Calculated properties

DFT (r2SCAN) predicts that orthorhombic Y<sub>2</sub>MgRh<sub>2</sub> in Immm, #71 has an elastic constant (C11) of 136 GPa, an elastic constant (C12) of 78.7 GPa, an elastic constant (C13) of 80.1 GPa, an elastic constant (C22) of 177 GPa, an elastic constant (C23) of 47.0 GPa and an elastic constant (C33) of 149 GPa.
DFT (r2SCAN) predicts that monoclinic EuAl<sub>3</sub>(BO<sub>3</sub>)<sub>4</sub> in C2, #5 (temp. 600 K) has a lattice thermal conductivity of 3.2 W/(m K), an isotopically pure lattice thermal conductivity of 3.2 W/(m K), a lattice thermal conductivity in 100 nm grains of 3.0 W/(m K), a lattice thermal diffusivity of 0.84 mm²/s, an isochoric heat capacity of 3.78 MJ/(m³ K) and a heat capacity weighted anharmonic linewidth percent of frequency of 3.0.
DFT (r2SCAN) gives tetragonal HoMgSn in I4/mmm, #139 a permittivity at 633 nm (ε1) of 6.8 and a permittivity at 633 nm (ε2) of 15.
r2SCAN+rVV10 gives BeTe (100) grown on GaAs (100), fit 2 a valence offset (film less substrate) of 0.12 eV.
DFT (PBEsol) predicts that trigonal InGa<sub>2</sub>N<sub>2</sub>As in P3m1, #156 has a lowest optical phonon at the zone centre (negative if imaginary) of 56.64 cm⁻¹.
DFT (r2SCAN) gives a P substitutional on Te (P<sub>Te</sub>) (next to 2 V and 1 Zr) in a sheet of ZrV<sub>2</sub>Te<sub>6</sub> (1 of 18 replaced) a work function of 5.25 eV.
r2SCAN+U gives orthorhombic NiCoF<sub>4</sub> in Cmmm, #65 an electron mass (along c) of 7.0 m_e.
DFT (r2SCAN) gives hexagonal InGaO3 in P63/mmc a mean phonon frequency (In) of 172 cm-1, a mean phonon frequency (Ga) of 244 cm-1 and a mean phonon frequency (O) of 457 cm-1.